Calculated properties

| crystal | symmetry | theory | result |
|---|---|---|---|
| tetragonal CrIrPt | No. 107 | DFT-r2SCAN | unit cell volume 84.36 Å³; number of atoms in the cell 6 |
| monoclinic sodium hexatitanate | No. 12 | BLYP | cell volume (42 atoms) 537.6 Å³ |
| orthorhombic CsBeF3 | No. 19 | SevenNet-0 (machine-learned potential) | volume of the conventional unit cell (Z = 4) 395.5 Å³ |
| YAgGa | C2/m | DFT-HSE06 | unit cell volume (12 atoms) 255.1 Å³ |
| zinc-blende GaAs | F-43m | DFT-PBEsol | volume of the unit cell 181.3 Å³; number of formula units Z 4; volume per atom 22.66 Å³ |
| chalcopyrite zinc germanium arsenide | No. 122 | MS2 | volume of the unit cell (Z = 4) 353.6 Å³; volume per atom 22.10 Å³ |
| corundum-type indium(III) oxide | No. 167 | DFT-r2SCAN | volume of the conventional unit cell (hexagonal axes) 384.8 Å³; number of atoms in the cell 30; volume per atom 12.83 Å³ |
| rhombohedral LiLa2NiO6 | No. 148 | DFT-r2SCAN | unit cell volume (hexagonal axes, 30 atoms) 332.4 Å³; volume per atom 11.08 Å³ |